DFT results

| formula | space group | method | result |
|---|---|---|---|
| CaThAs2 | R-3m | HSE | electronic permittivity 11.48; lowest optical vibration at Γ 106 cm⁻¹; highest vibration at Γ, with the longitudinal shift 246 cm⁻¹ |
| NaBi3O4Cl2 | Amm2 | r²SCAN | electronic permittivity 4.76 |
| Th(CN2)2 | I4/mmm | r²SCAN | electronic permittivity 4.65; lowest optical vibration at Γ 172 cm⁻¹; highest vibration at Γ, with the longitudinal shift 2250 cm⁻¹ |
| RbTa(PO4)2 | C2/m | r²SCAN | electronic permittivity 2.84 |